| Crystal | Symmetry | Case | Functional | Cleaving energy [J m⁻²] |
|---|---|---|---|---|
| ZrTe₂ | P3̄m1, #164 | isolated sheet, layer count 2 | PBE+D3(BJ) | 0.59 |